Crystal	System	Method	Computed smallest direct gap [eV]	experimental value
3C-SiC	under an applied pressure of 2 GPa	DFT (r2SCAN)	5.074	SiC (cubic, F-43m) at ambient pressure: smallest direct gap = 6.0 eV (300 K)